{"compound": "orthorhombic Ta2Mo", "space_group": "Fmmm", "method": "SevenNet-0 (machine-learned potential)", "conventional cell volume (Z = 4) [Å³]": 209.3, "volume per atom [Å³]": 17.45}
{"compound": "Y2NiAs2", "space_group": "P63/mmc", "method": "DFT-r2SCAN", "conventional cell volume (10 atoms) [Å³]": 206.3}
{"compound": "tetragonal Al5P3As2", "space_group": "I-4m2", "method": "PBEsol+D3(BJ)", "conventional cell volume [Å³]": 423.5, "number of formula units Z": 2}
{"compound": "Rb2Sn2Cl3I3", "space_group": "Pmmm", "method": "DFT-PBE", "conventional cell volume [Å³]": 422.3, "number of formula units Z": 1, "volume per atom [Å³]": 42.23}
{"compound": "tetragonal Mn5FeZn2C2", "space_group": "P4/mmm", "method": "DFT-r2SCAN", "conventional cell volume (10 atoms) [Å³]": 123.5, "volume per atom [Å³]": 12.35}
{"compound": "BaMg2Pt2", "space_group": "I4/mmm", "method": "DFT-PBE", "conventional cell volume [Å³]": 232.3, "number of atoms in the cell": 10}
{"compound": "cubic Eu", "space_group": "Im-3m", "method": "DFT-PBEsol", "conventional cell volume (2 atoms) [Å³]": 76.10}
{"compound": "YPd15Sn4", "space_group": "P4/mmm", "method": "DFT-r2SCAN", "conventional cell volume [Å³]": 325.8, "number of formula units Z": 1, "volume per atom [Å³]": 16.29}
{"compound": "rhombohedral Sn4Ge3PbSi2", "space_group": "R3m", "method": "PET-OMAD-S (machine-learned potential)", "conventional cell volume (hexagonal axes, Z = 3) [Å³]": 853.8}
{"compound": "Gd5Re2B2C5", "space_group": "Cmmm", "method": "PBE+U", "conventional cell volume [Å³]": 428.1, "number of formula units Z": 2}
{"compound": "Mg3ZnO4", "space_group": "P3m1", "method": "rigid-ion Morse (force field)", "conventional cell volume (8 atoms) [Å³]": 95.93}
{"compound": "GaSb", "method": "PET-OMat-S (machine-learned potential)", "conventional cell volume (Z = 4) [Å³]": 240.1}
{"compound": "SrPdS", "space_group": "Cmcm", "method": "DFT-r2SCAN", "conventional cell volume (12 atoms) [Å³]": 269.5}
{"compound": "hexagonal LiMgSb", "space_group": "P63mc", "method": "r2SCAN+rVV10", "conventional cell volume (6 atoms) [Å³]": 144.0, "volume per atom [Å³]": 24.00}
{"compound": "hexagonal NbVC2", "space_group": "P-6m2", "method": "optB88-vdW", "conventional cell volume [Å³]": 48.20, "number of formula units Z": 1}
{"compound": "A15 Mo3Ga", "method": "SCAN", "conventional cell volume (Z = 2) [Å³]": 119.9}
{"compound": "Ba2Ag2HfSe5", "space_group": "C2/m", "method": "r2SCAN+rVV10", "conventional cell volume (Z = 2) [Å³]": 526.6}
{"compound": "tetragonal Ta3Te2", "space_group": "I4/mmm", "method": "optB86b-vdW", "conventional cell volume [Å³]": 223.2, "number of atoms in the cell": 10, "volume per atom [Å³]": 22.32}
{"compound": "tetragonal Tl2CdGeTe4", "space_group": "I-42m", "method": "DFT-PBEsol", "conventional cell volume (Z = 2) [Å³]": 484.1}
{"compound": "rhombohedral ordered In0.5Al0.5P", "space_group": "R-3m", "method": "DFT-PBEsol", "conventional cell volume (hexagonal axes, 12 atoms) [Å³]": 217.5}
{"compound": "monoclinic Mn2AlSb", "space_group": "P21", "method": "DFT-PBE", "conventional cell volume [Å³]": 121.9, "number of formula units Z": 2}
{"compound": "Pb2SnCl6", "space_group": "R-3m", "method": "DFT (LDA)", "conventional cell volume (hexagonal axes) [Å³]": 742.8, "number of formula units Z": 3, "volume per atom [Å³]": 27.51}
{"compound": "LuNiIn2", "space_group": "Cmcm", "method": "PET-OMat-S (machine-learned potential)", "conventional cell volume [Å³]": 324.7, "number of formula units Z": 4}
{"compound": "triclinic ordered In0.5Al0.25Ga0.25Te", "space_group": "P1", "method": "DFT (LDA)", "conventional cell volume [Å³]": 233.0, "number of atoms in the cell": 8}
{"compound": "trigonal ZnSbAs", "space_group": "P3m1", "method": "DFT-r2SCAN", "conventional cell volume [Å³]": 64.75, "number of formula units Z": 1, "volume per atom [Å³]": 21.58}
{"compound": "Nb3Bi", "space_group": "Pm-3n", "method": "PET-OMAD-S (machine-learned potential)", "conventional cell volume [Å³]": 149.7, "number of atoms in the cell": 8}
{"compound": "orthorhombic Cr7C3", "method": "r2SCAN+D4", "conventional cell volume (Z = 4) [Å³]": 370.0, "volume per atom [Å³]": 9.250}
{"compound": "hexagonal GdZnAl", "space_group": "P63/mmc", "method": "DFT-r2SCAN", "conventional cell volume [Å³]": 125.9, "number of formula units Z": 2}
{"compound": "barysilite (Pb8MnSi6O21)", "method": "r2SCAN+U", "conventional cell volume (hexagonal axes) [Å³]": 3225, "number of atoms in the cell": 216}
{"compound": "orthorhombic SnSi", "space_group": "Imm2", "method": "DFT-PBE", "conventional cell volume [Å³]": 443.4, "number of formula units Z": 8, "volume per atom [Å³]": 27.71}
{"compound": "tetragonal PbHg3Te4", "space_group": "I-42m", "method": "DFT-r2SCAN", "conventional cell volume (16 atoms) [Å³]": 616.4, "volume per atom [Å³]": 38.53}
{"compound": "cubic MgPtCd2", "space_group": "Fm-3m", "method": "DFT-r2SCAN", "conventional cell volume (16 atoms) [Å³]": 288.3, "volume per atom [Å³]": 18.02}